Computed values

CuCoZr2Ge2 in P3m1 by r²SCAN → ρ × λ (worst axis) 247 ×10⁻¹⁶ Ω m²
NiSbTe3 in C2/m by r2SCAN+rVV10 → ρ × λ (worst axis) 41.8 ×10⁻¹⁶ Ω m²
Ba2InGaN in P21/m by r2SCAN+rVV10 → ρ × λ (worst axis) 295 ×10⁻¹⁶ Ω m²
Al8Fe4Th in I4/mmm by r²SCAN → ρ × λ (worst axis) 26.2 ×10⁻¹⁶ Ω m²
Sn5Pt5Zr4Sc in R3m by r²SCAN → ρ × λ (worst axis) 115 ×10⁻¹⁶ Ω m²
La6PTe3S2 in C2/m by r2SCAN+rVV10 → ρ × λ (worst axis) 65.5 ×10⁻¹⁶ Ω m²
RuCo2Nb in P4/mmm by r²SCAN → ρ × λ (worst axis) 12.6 ×10⁻¹⁶ Ω m²
CaLaAu4 in I-4m2 by r²SCAN → ρ × λ (worst axis) 25.5 ×10⁻¹⁶ Ω m²
AgCo2La6 in Immm by r²SCAN → ρ × λ (worst axis) 35.8 ×10⁻¹⁶ Ω m²
Ba2PdGa3Ge4 in P-4m2 by r²SCAN → ρ × λ (worst axis) 124 ×10⁻¹⁶ Ω m²
PdLa4Si3 in Pmm2 by r²SCAN → ρ × λ (worst axis) 63.4 ×10⁻¹⁶ Ω m², charge-current spin polarization Pj 25 %
Pt2TiHf3N in Immm by r²SCAN → ρ × λ (worst axis) 76.1 ×10⁻¹⁶ Ω m²
HfMn2Pd8 in C2/m by r²SCAN → ρ × λ (worst axis) 26.9 ×10⁻¹⁶ Ω m²
Ir3RuSi2 in Pmc2_1 by r²SCAN → ρ × λ (worst axis) 22.8 ×10⁻¹⁶ Ω m²
In2AgMg4Ba in R-3m by r²SCAN → ρ × λ (worst axis) 38.5 ×10⁻¹⁶ Ω m²
NiLuGe in Pnma by r²SCAN → ρ × λ (worst axis) 25.4 ×10⁻¹⁶ Ω m²
Ca4Pu3RuN8 in R-3m by r²SCAN → ρ × λ (worst axis) 454 ×10⁻¹⁶ Ω m², charge-current spin polarization Pj 100 %
GaMn in I4/mmm by r²SCAN → ρ × λ (worst axis) 18.5 ×10⁻¹⁶ Ω m²
Ru2MnTa in P4/mmm by r²SCAN → ρ × λ (worst axis) 16.4 ×10⁻¹⁶ Ω m², charge-current spin polarization Pj 4 %
Zn6IrNiSr2 in R-3m by r²SCAN → ρ × λ (worst axis) 28.2 ×10⁻¹⁶ Ω m²
V2CrNiIr2Al2 in P-4m2 by r²SCAN → ρ × λ (worst axis) 18.6 ×10⁻¹⁶ Ω m², charge-current spin polarization Pj 35 %
Al6NiBa in P4/mmm by r²SCAN → ρ × λ (worst axis) 31.9 ×10⁻¹⁶ Ω m²
Sc2ZnSb in Amm2 by r²SCAN → ρ × λ (worst axis) 28.2 ×10⁻¹⁶ Ω m²
Sn2Ba4F in I4/mmm by r²SCAN → ρ × λ (worst axis) 63.0 ×10⁻¹⁶ Ω m²